Calculated properties

ZnNpF$_6$ (Fm$\bar{3}$m) by r2SCAN+U => magnetic moment per formula unit 3.00 μB
ScCo$_2$Ge$_2$ (I4/mmm) by DFT-PBEsol => magnetic moment 0.00 μB per formula unit